{"formula": "cubic Mn2VTi", "sg": "#225", "xc": "DFT (r2SCAN)", "energy above the ground-state hull [meV per atom]": 22, "atomisation energy per atom [eV/atom]": 4.11, "DOS at the Fermi level [per eV per atom]": 0.66, "γ_band [mJ/(mol K²)]": 6.20, "density ρ [g cm⁻³]": 6.64}